Computed values

compound; functional; remark; result
δ-NbN(100)/CoPt(001) interface; r2SCAN+rVV10; -; "ideal work of separation 3.11 J/m2; shortest nearest-neighbor distance across the interface 2.52 Å; work function difference (NbN minus CoPt) -1.90 eV"
P-4m2 CdZnTe2(100) [zincblende (110)] on Fm-3m LaP(100); r2SCAN+rVV10; -; "ideal work of separation 0.76 J/m2; shortest nearest-neighbor distance across the interface 2.59 Å; interfacial dipole shift 1.34 eV"
Ti(0001)/MgPSe3(0001) interface; r2SCAN+rVV10; this method failed a lab check: work of separation; ideal work of separation 3.25 J/m2
Fm-3m NaF(100) on C2/c Y2SiO5(10-1); r2SCAN+rVV10; -; "ideal work of separation 0.853 J/m2; shortest nearest-neighbor distance across the interface 2.25 Å; interfacial dipole shift -1.45 eV"
RuAl(110) deposited on KCl(001); r2SCAN+rVV10; this method failed a lab check: a work of adhesion's change between two substrates; "ideal work of separation 0.440 J/m2; W_adh (upper limit 2 × metal surface energy) 0.443 J/m2; contact angle θ 147 deg"
ScSb(100)/InN(11-20) interface; r2SCAN+rVV10; this method failed a lab check: work of separation; ideal work of separation 2.42 J/m2
Ca(001) deposited on Al-terminated Ti2AlN(0001); r2SCAN+rVV10; -; "ideal work of separation 1.47 J/m2; W_adh (upper limit 2 × metal surface energy) 1.10 J/m2; contact angle θ 0 deg; separation between the metal and substrate slabs 2.49 Å"
HoAs(100)/P(010) interface; r2SCAN+rVV10; this method failed a lab check: work of separation; ideal work of separation 0.55 J/m2